{"compound": "VAu2 in contact with GaN(000-1)", "method": "DFT (r2SCAN)", "interface energy E_int [J m-2]": 1.34}
{"compound": "PdSi in contact with Ga2AsP(001)", "method": "DFT (r2SCAN)", "interface energy E_int [J m-2]": 0.85}
{"compound": "Ni3Sb in contact with ZnO(0001)", "method": "DFT (r2SCAN)", "interface energy E_int [J m-2]": 1.19}
{"compound": "Zr2Rh in contact with Ge(001)", "method": "DFT (r2SCAN)", "interface energy E_int [J m-2]": -0.68}
{"compound": "Ta in contact with CdS(0001)", "method": "DFT (r2SCAN)", "interface energy E_int [J m-2]": -0.320}
{"compound": "Ta3Sb in contact with AlN(0001)", "method": "DFT (r2SCAN)", "interface energy E_int [J m-2]": 2.33}
{"compound": "ScNiSi in contact with Ga2AsSb(001)", "method": "DFT (r2SCAN)", "interface energy E_int [J m-2]": 0.42}
{"compound": "HfW2 in contact with AlGaN2(0001)", "method": "DFT (r2SCAN)", "interface energy E_int [J m-2]": -0.45}
{"compound": "InBi in contact with Si(111)", "method": "DFT (r2SCAN)", "interface energy E_int [J m-2]": 0.55}
{"compound": "Zr2Rh on InAlP2(110)", "method": "DFT (r2SCAN)", "interface energy E_int [J m-2]": -0.16}
{"compound": "MoSi2 on Si(110), with segregated Hf", "method": "DFT (r2SCAN)", "interface energy E_int [J m-2]": 1.23}
{"compound": "RuO2 in contact with 3C-SiC(001)", "method": "DFT (r2SCAN)", "interface energy E_int [J m-2]": -3.27}
{"compound": "NbCrN in contact with AlSb(001)", "method": "DFT (r2SCAN)", "interface energy E_int [J m-2]": 0.32}
{"compound": "ZrC in contact with Si(111)", "method": "DFT (r2SCAN)", "interface energy E_int [J m-2]": 0.73}
{"compound": "NbPtSi in contact with 6H-SiC(0001)", "method": "DFT (r2SCAN)", "interface energy E_int [J m-2]": 1.90}
{"compound": "TaNi2 in contact with SiGe(001)", "method": "DFT (r2SCAN)", "interface energy E_int [J m-2]": 0.57}
{"compound": "Zr5Si3 in contact with AlGaSb2(110)", "method": "DFT (r2SCAN)", "interface energy E_int [J m-2]": 0.87}
{"compound": "YPd3 in contact with AlGaN2(000-1)", "method": "DFT (r2SCAN)", "interface energy E_int [J m-2]": 1.54}
{"compound": "MoIr on Ge(001)", "method": "DFT (r2SCAN)", "interface energy E_int [J m-2]": 1.04}
{"compound": "CuSe2 in contact with GaN(0001)", "method": "DFT (r2SCAN)", "interface energy E_int [J m-2]": 0.85}
{"compound": "PtGa2 in contact with 6H-SiC(000-1)", "method": "DFT (r2SCAN)", "interface energy E_int [J m-2]": 1.63}
{"compound": "ScB12 on AlGaN2(10-10)", "method": "DFT (r2SCAN)", "interface energy E_int [J m-2]": 1.79}
{"compound": "TiNi2Ga in contact with BP(110)", "method": "DFT (r2SCAN)", "interface energy E_int [J m-2]": 1.33}
{"compound": "NiGe in contact with ZnO(10-10)", "method": "DFT (r2SCAN)", "interface energy E_int [J m-2]": 1.05}